| crystal | symmetry | theory | result |
|---|---|---|---|
| Ni6Ge2As | P-62m | r2SCAN | unscreened intraband plasma energy 3.92 eV; minimum unscreened plasma energy over polarizations 3.74 eV; first (lowest) plasmon energy 19.96 eV; Q_LSP (−ε′/ε″) at 633 nm 0.25; fraction of incident sunlight absorbed by an opaque specimen 42 %; light transmittance τ_v of a 10 nm layer 25 % |
| BaYPdTe3 | Cmcm | r2SCAN+rVV10 | unscreened intraband plasma energy 2.00 eV; minimum unscreened plasma energy over polarizations 1.54 eV; first (lowest) plasmon energy 13.47 eV; fraction of incident sunlight absorbed by an opaque specimen 70 %; light transmittance τ_v of a 10 nm layer 62 %; hyperbolic bandwidth 0.00 eV |
| Ba3Sb2O7 | I4/mmm | r2SCAN | unscreened intraband plasma energy 2.94 eV; minimum unscreened plasma energy over polarizations 0.15 eV; first (lowest) plasmon energy 1.71 eV; threshold photon energy ħω_ib for interband absorption 3.80 eV; width of the transparency window above the plasmon 2.10 eV; fraction of incident sunlight absorbed by an opaque specimen 58 % |
| Mg-Ga-Bi compound Mg6Ga5Bi | Cmmm | r2SCAN | unscreened intraband plasma energy 8.26 eV; minimum unscreened plasma energy over polarizations 7.27 eV; first (lowest) plasmon energy 13.05 eV; Q_LSP (−ε′/ε″) at 633 nm 0.81; fraction of incident sunlight absorbed by an opaque specimen 19 %; light transmittance τ_v of a 10 nm layer 18 % |
| ThTcAsN | P4/nmm | r2SCAN | unscreened intraband plasma energy 2.83 eV; minimum unscreened plasma energy over polarizations 0.43 eV; first (lowest) plasmon energy 16.97 eV; fraction of incident sunlight absorbed by an opaque specimen 58 %; light transmittance τ_v of a 10 nm layer 24 %; hyperbolic bandwidth 0.13 eV |
| Nb-Rh-In compound NbRh5In4 | P4/mmm | r2SCAN | unscreened intraband plasma energy 4.57 eV; minimum unscreened plasma energy over polarizations 4.28 eV; first (lowest) plasmon energy 12.38 eV; fraction of incident sunlight absorbed by an opaque specimen 42 %; light transmittance τ_v of a 10 nm layer 25 %; hyperbolic bandwidth 0.00 eV |
| Mg2Ni3Ge2 | Pmma | r2SCAN | unscreened intraband plasma energy 3.43 eV; minimum unscreened plasma energy over polarizations 2.39 eV; first (lowest) plasmon energy 16.48 eV; Q_LSP (−ε′/ε″) at 633 nm 0.32; fraction of incident sunlight absorbed by an opaque specimen 42 %; light transmittance τ_v of a 10 nm layer 30 % |
| Y-Ni-Zn compound Y2Ni2Zn3 | C2/m | r2SCAN | unscreened intraband plasma energy 4.01 eV; minimum unscreened plasma energy over polarizations 3.15 eV; first (lowest) plasmon energy 13.60 eV; Q_LSP (−ε′/ε″) at 633 nm 0.22; fraction of incident sunlight absorbed by an opaque specimen 39 %; light transmittance τ_v of a 10 nm layer 27 % |
| Ca-Pd-Ag-In compound Ca2Pd2AgIn5 | P4/mbm | r2SCAN | unscreened intraband plasma energy 4.94 eV; minimum unscreened plasma energy over polarizations 4.53 eV; first (lowest) plasmon energy 11.36 eV; Q_LSP (−ε′/ε″) at 633 nm 0.92; fraction of incident sunlight absorbed by an opaque specimen 26 %; light transmittance τ_v of a 10 nm layer 30 % |
| barium palladium tin germanide (Ba2Pd4Sn3Ge) | P-4m2 | r2SCAN | unscreened intraband plasma energy 4.33 eV; minimum unscreened plasma energy over polarizations 2.72 eV; first (lowest) plasmon energy 11.43 eV; Q_LSP (−ε′/ε″) at 633 nm 0.92; fraction of incident sunlight absorbed by an opaque specimen 35 %; light transmittance τ_v of a 10 nm layer 46 % |
| calcium platinum phosphide (Ca3Pt2P4) | C2/m | r2SCAN | unscreened intraband plasma energy 3.75 eV; minimum unscreened plasma energy over polarizations 1.82 eV; first (lowest) plasmon energy 16.14 eV; fraction of incident sunlight absorbed by an opaque specimen 58 %; light transmittance τ_v of a 10 nm layer 37 %; hyperbolic bandwidth 0.77 eV |
| Zr-Ir-Cu compound ZrIrCu | Cmcm | r2SCAN | unscreened intraband plasma energy 4.18 eV; minimum unscreened plasma energy over polarizations 3.86 eV; first (lowest) plasmon energy 14.52 eV; fraction of incident sunlight absorbed by an opaque specimen 41 %; light transmittance τ_v of a 10 nm layer 24 %; hyperbolic bandwidth 0.00 eV |
| Co-Rh-Al compound Co3RhAl4 | P4/mmm | r2SCAN | unscreened intraband plasma energy 4.11 eV; minimum unscreened plasma energy over polarizations 3.09 eV; first (lowest) plasmon energy 20.62 eV; fraction of incident sunlight absorbed by an opaque specimen 47 %; light transmittance τ_v of a 10 nm layer 31 %; hyperbolic bandwidth 0.00 eV |
| Zr-Ni-Cu-Al compound Zr3Ni2CuAl3 | P-62m | r2SCAN | unscreened intraband plasma energy 2.74 eV; minimum unscreened plasma energy over polarizations 1.45 eV; first (lowest) plasmon energy 16.07 eV; fraction of incident sunlight absorbed by an opaque specimen 41 %; light transmittance τ_v of a 10 nm layer 16 %; hyperbolic bandwidth 0.16 eV |
| hafnium zirconium nitride (HfZr3N4) | R-3m | r2SCAN | unscreened intraband plasma energy 8.06 eV; minimum unscreened plasma energy over polarizations 7.62 eV; first (lowest) plasmon energy 3.32 eV; width of the transparency window above the plasmon 0.15 eV; Q_LSP (−ε′/ε″) at 633 nm 10; fraction of incident sunlight absorbed by an opaque specimen 10 % |
| hafnium indium nitride (Hf2InN) | R3m | r2SCAN | unscreened intraband plasma energy 4.07 eV; minimum unscreened plasma energy over polarizations 3.17 eV; first (lowest) plasmon energy 14.41 eV; fraction of incident sunlight absorbed by an opaque specimen 47 %; light transmittance τ_v of a 10 nm layer 24 %; hyperbolic bandwidth 0.00 eV |
| Ca-Au-Bi compound Ca4Au3Bi | I4/mmm | r2SCAN | unscreened intraband plasma energy 4.20 eV; minimum unscreened plasma energy over polarizations 4.08 eV; first (lowest) plasmon energy 11.07 eV; Q_LSP (−ε′/ε″) at 633 nm 0.64; fraction of incident sunlight absorbed by an opaque specimen 41 %; light transmittance τ_v of a 10 nm layer 33 % |
| magnesium scandium hafnium nitride (MgSc3Hf2N6) | C2/m | r2SCAN | unscreened intraband plasma energy 4.17 eV; minimum unscreened plasma energy over polarizations 3.55 eV; first (lowest) plasmon energy 1.61 eV; threshold photon energy ħω_ib for interband absorption 2.61 eV; width of the transparency window above the plasmon 1.00 eV; fraction of incident sunlight absorbed by an opaque specimen 59 % |
| Hf-Pd compound HfPd7 | I4/mmm | r2SCAN | unscreened intraband plasma energy 4.44 eV; minimum unscreened plasma energy over polarizations 3.63 eV; first (lowest) plasmon energy 8.59 eV; Q_LSP (−ε′/ε″) at 633 nm 0.10; fraction of incident sunlight absorbed by an opaque specimen 38 %; light transmittance τ_v of a 10 nm layer 16 % |
| Mo-Ru-Zn compound MoRuZn | I4mm | r2SCAN | unscreened intraband plasma energy 4.22 eV; minimum unscreened plasma energy over polarizations 3.37 eV; first (lowest) plasmon energy 14.51 eV; fraction of incident sunlight absorbed by an opaque specimen 42 %; light transmittance τ_v of a 10 nm layer 18 %; hyperbolic bandwidth 0.00 eV |
| LaPdGeSi2 | I4mm | r2SCAN | unscreened intraband plasma energy 4.66 eV; minimum unscreened plasma energy over polarizations 2.61 eV; first (lowest) plasmon energy 15.17 eV; fraction of incident sunlight absorbed by an opaque specimen 41 %; light transmittance τ_v of a 10 nm layer 19 %; hyperbolic bandwidth 0.00 eV |
| Ti4InPN2 | P-6m2 | r2SCAN | unscreened intraband plasma energy 2.76 eV; minimum unscreened plasma energy over polarizations 2.68 eV; first (lowest) plasmon energy 15.99 eV; fraction of incident sunlight absorbed by an opaque specimen 44 %; light transmittance τ_v of a 10 nm layer 22 %; hyperbolic bandwidth 0.00 eV |
| Mo-Mn-Ir compound MoMnIr2 | P4/mmm | r2SCAN | unscreened intraband plasma energy 5.92 eV; minimum unscreened plasma energy over polarizations 5.82 eV; fraction of incident sunlight absorbed by an opaque specimen 36 %; light transmittance τ_v of a 10 nm layer 8 %; hyperbolic bandwidth 0.00 eV; average interband ε₂ between 800 and 2500 nm 34 |
| Nb2SeS3 | R-3m | r2SCAN+rVV10 | unscreened intraband plasma energy 3.46 eV; minimum unscreened plasma energy over polarizations 1.07 eV; first (lowest) plasmon energy 21.01 eV; fraction of incident sunlight absorbed by an opaque specimen 56 %; light transmittance τ_v of a 10 nm layer 66 %; hyperbolic bandwidth 0.40 eV |